In1 Li2 Tl1 (Fm-3m) by r2SCAN -> volume of the conventional unit cell (16 atoms) 317.1 Å³
Ca1 Mg1 Se2 (P4/mmm) by PBEsol+D3 -> unit cell volume 90.42 Å³, number of formula units Z 1
Au1 K1 Rb1 Sb1 (Ama2) by r2SCAN -> conventional cell volume (16 atoms) 576.7 Å³
Au1 Cu4 O4 P1 (P-1) by r2SCAN+rVV10 -> unit cell volume 964.8 Å³, number of atoms in the cell 80